Simulation summary

r2SCAN gives Nb1 Sn1 Zr2 (P4/mmm) a real part of the relative permittivity at 633 nm of 6.5 and an imaginary relative permittivity (2nk) at 633 nm of 22.
an optimally tuned hybrid with spin-orbit coupling gives Ga1 Mg1 N3 Si1 (Cc) a calculated bandgap of 5.59 eV.
r2SCAN+SOC gives a Ga substitutional on Sn in Ca1 Pt1 Sn1 (P31m) (1 in 9) an electronic density of states near the Fermi level (within about 0.4 eV) of 0.435 states/eV per atom.
r2SCAN gives N1 Ti1 Zr2 (101) (Immm) (terminated by Zr over TiN) an E_vac − EF of 2.72 eV.
HSE12s predicts that CH2As4 (P1) (remark: doubtful) has an effective mass of electrons of 0.71 m₀.
r2SCAN+U predicts that Ca1 Cd1 Co1 F6 (P-31c) has a minimum cobalt–fluorine bond distance d_min of 2.05 Å, a minimum calcium–fluorine bond distance d_min of 2.25 Å and a minimum cadmium–fluorine bond distance d_min of 2.25 Å.
r2SCAN gives As4 Pt3 Rh1 Sr2 (P-4m2) a n(As 4p) per atom summed over filled states of 3.7 and an As 4p-band center vs. EF (occupied states) of -4.27 eV.
r2SCAN predicts that HfTiTa2B4 (Pmm2) has a DOS at EF with SOC of 0.43 per eV per atom and a cohesive energy including spin-orbit coupling of 7.16 eV/atom.
r2SCAN predicts that Ca3 S7 Sn2 (Pbam) has an avg. Bader vol. (Ca) of 14.0 Å3, an avg. Bader vol. (Sn) of 16.3 Å3 and an avg. Bader vol. (S) of 28.3 Å3.
r2SCAN predicts that Ge3 Rh4 Sr2 Zn1 (P-4m2) has a principal EFG component Vzz at the Sr site of -0.80 ×10²¹ V/m², an EFG asymmetry parameter η at the Sr site of 0.66, a magnitude of the Sr quadrupole coupling constant of 5.89 MHz, a highest nuclear quadrupole resonance frequency of strontium of 0.947 MHz, a principal EFG component Vzz at the Zn site of 1.49 ×10²¹ V/m² and an EFG asymmetry parameter η at the Zn site of 0.00.
DD-r2SCANH predicts that As2 Rh2 S1 Se1 (P2_1) has a calculated bandgap of 1.47 eV.
r2SCAN + SOC predicts that Ba1 Cu2 Se2 (I4/mmm) (remark: The undoped crystal's own electrons and holes change the coefficient by 10 μV/K or more up to 10¹⁸ per cm³ at 600 K and up to 10¹⁹ at 900 K, and the second set's often at heavier doping and lower temperature too. Those values, of which some even have their sign reversed, hang on the gap, and on giving electrons and holes the same relaxation time. r2SCAN usually makes a gap too narrow. HSE06 gives these bands a gap of 1.16 eV) has a Seebeck coefficient α at 300 K without doping of -642 μV K⁻¹, a Seebeck coefficient α at 600 K without doping of -370 μV K⁻¹ and a Seebeck coefficient α at 900 K without doping of -251 μV K⁻¹.